Calculated properties

Compound  Space group  Case  Theory  Result  experiment
NiRh2Hf  No. 123  -  GAM  lowest optical phonon at the zone centre (negative if imaginary) 141.1 cm⁻¹  -
strontium diiodide  No. 189  -  r2SCAN  lowest optical phonon at the zone centre (negative if imaginary) 17.50 cm⁻¹; mean electronic relative permittivity 4.155; long-wavelength refractive index (mean over directions) 2.038; birefringence (extraordinary less ordinary index) -0.020  SrI2 (Pbca): refractive index 2.05 (at 435 nm, Eu-doped scintillator, at emission maximum)
CrGa2Se4  P-3m1  on the lattice of CrGa2S4  r2SCAN+rVV10  lowest optical phonon at the zone centre (negative if imaginary) 11.44 cm⁻¹  -
Cu2RhPt  No. 65  -  PET-OMat-S (machine-learned potential)  lowest optical phonon at the zone centre (negative if imaginary) 14.08 cm⁻¹  -
Lu2CN2O2  No. 194  -  PBEsol  lowest optical phonon at the zone centre (negative if imaginary) 16.26 cm⁻¹; mean electronic relative permittivity 4.248; long-wavelength refractive index (mean over directions) 2.061; birefringence (extraordinary less ordinary index) 0.336  -
beta-mercury(II) sulfide  No. 216  +0.5% uniaxial strain along [001]  optPBE-vdW  lowest optical phonon at the zone centre (negative if imaginary) 149.5 cm⁻¹  -
ZnAuHf4N2  No. 187  -  PET-MAD-S 1.6 (machine-learned potential)  lowest optical phonon at the zone centre (negative if imaginary) 43.73 cm⁻¹  -
Zr6WPt  I4/mmm  at 4.5 GPa  HSE06  lowest optical phonon at the zone centre (negative if imaginary) 110.6 cm⁻¹  -
Al5PAs4  No. 119  -  GFN1-xTB (tight binding)  lowest optical phonon at the zone centre (negative if imaginary) 54.22 cm⁻¹  -
MoPt  Pmma  -0.5% uniaxial strain along [001]  PBEsol  lowest optical phonon at the zone centre (negative if imaginary) 98.35 cm⁻¹  -
Mo2Sc4AsTe  No. 65  -  HISS  lowest optical phonon at the zone centre (negative if imaginary) -148.3 cm⁻¹  -
Ga4As2BiP  No. 82  +0.8% biaxial strain in the (110) plane  GFN1-xTB (tight binding)  lowest optical phonon at the zone centre (negative if imaginary) 48.46 cm⁻¹  -
ZrNbVW  F-43m  -  MACE-MPA-0 (machine-learned potential)  lowest optical phonon at the zone centre (negative if imaginary) 128.4 cm⁻¹  -
AlKSbH  No. 160  -2% biaxial strain in the (0001) plane  r2SCAN  lowest optical phonon at the zone centre (negative if imaginary) 89.70 cm⁻¹; mean electronic relative permittivity 6.021; long-wavelength refractive index (mean over directions) 2.454; birefringence (extraordinary less ordinary index) -0.589  -
SnSi3CGe3  No. 38  -  PBEsol  lowest optical phonon at the zone centre (negative if imaginary) 56.22 cm⁻¹  -
AlSb  F-43m  +2% uniaxial strain along [110]  r2SCAN  lowest optical phonon at the zone centre (negative if imaginary) 309.4 cm⁻¹; mean lattice thermal conductivity at 300 K 63.03 W/(m K); mean lattice thermal conductivity at 300 K with a single isotope of each element 67.25 W/(m K)  unstrained AlSb (F-43m): thermal conductivity 0.57 W/(cm K) (300 K, lattice part)
SnCd4Te5  No. 71  on the lattice of Pb4SnTe5  r2SCAN  lowest optical phonon at the zone centre (negative if imaginary) -62.62 cm⁻¹  -
ZrTiAu  Imma  -  PET-OMAD-S (machine-learned potential)  lowest optical phonon at the zone centre (negative if imaginary) 40.05 cm⁻¹  -
zinc-blende magnesium selenide  No. 216  +2.25% biaxial strain in the (111) plane  PBEsol+D3  lowest optical phonon at the zone centre (negative if imaginary) 273.5 cm⁻¹  -
MgCd3SeTe3  No. 25  -  PET-OMAD-S (machine-learned potential)  lowest optical phonon at the zone centre (negative if imaginary) 30.33 cm⁻¹; mean lattice thermal conductivity at 300 K 3.840 W/(m K); mean lattice thermal conductivity at 300 K with a single isotope of each element 3.889 W/(m K)  -
Cu5Ag2  No. 166  -  PBEsol  lowest optical phonon at the zone centre (negative if imaginary) 41.91 cm⁻¹  -
chalcopyrite CdSiAs2  I-42d  -  r2SCAN  lowest optical phonon at the zone centre (negative if imaginary) 51.05 cm⁻¹  -
LaBiSc2O6  Imm2  -  SevenNet-0+D3(BJ) (machine-learned potential)  lowest optical phonon at the zone centre (negative if imaginary) -44.03 cm⁻¹  -
Zr2CaTeO8  No. 65  +3% biaxial strain in the (001) plane  SevenNet-l3i5+D3(BJ) (machine-learned potential)  lowest optical phonon at the zone centre (negative if imaginary) 93.99 cm⁻¹  -